First-principles data

gamma-lead tetragermanate by r²SCAN → high-frequency dielectric constant ε$_∞$ 3.69, lattice contribution to the permittivity ε$_{latt}$ 10.4, refraction index 1.92, optical anisotropy Δn 0.079, reflectivity below the band gap 0.099, optical polarizability 20.1 Å³ per formula unit [experiment: PbGe4O9 (otjisumeite): refractive index = 1.92 (single crystal, at 589 nm, least principal value)]
Cs$_2$NaCrCl$_6$ (P$\bar{3}$m1) by r²SCAN+U+rVV10 → hole eff. mass (ab plane) 11 mₑ, m$_h$* along c 24 mₑ
BaAl$_4$O$_7$ (Pnma), hole carriers by r²SCAN + spin-orbit coupling (remark: The holes are so heavy that they may hop rather than move in bands, which the calculation assumes) → Seebeck coefficient at room temperature and a carrier concentration of 1e+18 cm⁻³ 772 μV K⁻¹, Seebeck coefficient at room temperature and a carrier concentration of 1e+19 cm⁻³ 574 μV K⁻¹, Seebeck coefficient at room temperature and a carrier concentration of 1e+20 cm⁻³ 376 μV K⁻¹, Seebeck coefficient at room temperature and a carrier concentration of 1e+21 cm⁻³ 183 μV K⁻¹
NiRh4In3 (Im-3m), (110) surface by GGA-PBEsol → surface energy 1.60 J/m²
SrF$_2$ (111) covered by K (110) by r²SCAN+rVV10 (remark: this method failed a lab check: a work of adhesion's change between two substrates) → work of separation (WoS) 0.200 J/m², interfacial work of adhesion (bounded above by 2γ of the metal) 0.201 J/m², equilibrium wetting angle θ$_{eq}$ 58.8 deg
LaCuTe$_2$ (Pnma) by r²SCAN+rVV10 → net magnetization 0.00 μ_B/atom
luzonite-type InGa$_3$P$_4$, O-for-P substitution by HSE → (-/+) charge transition level above the VBM 1.19 eV, (-/+) charge transition level below the CBM 0.86 eV
NiScTeO$_6$ (P4$_2$nm) by r²SCAN+U and HSE06 → maximum TSM electromechanical coupling k² 6.9 %, largest thin-film piezoelectric coefficient e$_{31}$,f 1.00 C m⁻², maximum piezoelectric energy-harvesting figure of merit (FOM) 8.4 GPa
cubic PtP$_2$ (110) with a cubic HfN (100) overlayer by r²SCAN+rVV10 (remark: this method failed a lab check: work of separation) → work of interfacial separation 2.35 J/m²
LiSrSbS$_3$ (P2$_1$/c), hole carriers by HSE06 + spin-orbit coupling → maximum PF/τ at room temperature with a Seebeck coefficient of at least 100 μV/K in magnitude 6.2 ×10¹⁰ W/(m K² s)
K$_3$SrNp$_2$O$_9$ (P3m1) by r²SCAN+U → Np–O nearest-neighbor distance 1.95 Å, Sr–O nearest-neighbor distance 2.41 Å, K–O nearest-neighbor distance 2.99 Å
SrCaBi2 (P4/mmm) by r²SCAN+rVV10 → electronic density of states N(E$_F$) with SO coupling 0.33 per eV per atom
MnGe$_2$F$_6$ (P2$_1$/c), T/K = 300 by r²SCAN+U → Λ$_{median}$ of heat-carrying phonons 6.0 nm, median velocity of the phonons responsible for heat conduction 1.7 km s⁻¹, median heat-carrier lifetime 3.4 ps
Sc$_2$Y$_2$GaN$_5$ (R$\bar{3}$m), lattice parameters set to Sc$_2$In$_2$GaN$_5$ values by HSE → computed band-gap energy 1.16 eV
BaPtGaSn$_2$ (I4mm) by PET-OMat-S (machine-learned potential) → lowest optical-branch frequency at the BZ center (negative for an imaginary mode) 61.91 cm⁻¹
ScTi$_5$Fe$_6$ (Immm) by r²SCAN → reflectivity at 450 nm 59 %, reflectivity at 550 nm 59 %, reflectivity at 633 nm 59 %, reflectivity at 650 nm 59 %
FeNa2O4Sn (P2/m) by r²SCAN+U → spacing between the uppermost valence band and the next one of like spin 0.47 eV
CsKBi$_3$ (Fmmm) by r²SCAN → E$_f$ -0.39 eV atom⁻¹
cubic CdSe (110) with a cubic CdS (110) overlayer by r²SCAN+rVV10 → work of interfacial separation 1.02 J/m², shortest distance across the interface 2.55 Å
La$_2$Ni$_6$GaSi (C2/m) by r²SCAN → absorptive part of the interband relative permittivity at 3 eV 10, absorptive part of the interband relative permittivity at 5 eV 7.2
In$_4$NAs$_3$ (P$\bar{4}$m2), Si-for-N substitution, 1/4 substitution by r²SCAN → energy of substitution 0.07 eV
barium metatantalate (BaTa$_2$O$_6$) (P$\bar{3}$1m), Ba self-interstitial, defect formation energy minimized over growth conditions by r²SCAN with HSE06 band edges (remark: further charges may be stable) → formation energy at the VBM for charge state +2 -4.83 eV, formation energy at the VBM for charge state 0 4.86 eV
orthorhombic InSbS$_3$ (001) with a cubic Al (100) overlayer by r²SCAN+rVV10 → shortest distance across the interface 2.26 Å, dipole-induced potential shift at the interface -0.830 eV
Ti$_5$Co$_4$In (P4/mmm) by r²SCAN → L* value 75, CIELAB red-green coordinate a* 2, CIE 1976 b* coordinate -3, C* value in CIELAB color space 4